Simulation summary

monoclinic zirconium(IV) oxide, complex of a C atom occupying an O lattice site and a Ti atom occupying a Zr lattice site by HSE06 → metastable (2+/1+) double donor level above the valence band 3.40 eV, metastable (2+/1+) double donor level below the conduction band 1.81 eV, metastable (1+/0) donor level above the valence band 3.16 eV, metastable (1+/0) donor level below the conduction band 2.05 eV, metastable (0/1-) acceptor level above the valence band 3.40 eV, metastable (0/1-) acceptor level below the conduction band 1.81 eV